Computed values

With r²SCAN+rVV10, we obtain for a neutral P vacancy in Cs3BP2 in C2/c (P-rich) a formation energy without structural relaxation of 4.05 eV and a ΔM_net of 1 μB.

Calculations on the point defect V_Sc^0 in L12 ScPt3 in #221 (Sc-rich) with DFT-r2SCAN yield a formation energy without structural relaxation of 5.57 eV and a ΔM_net of 0.0 μB.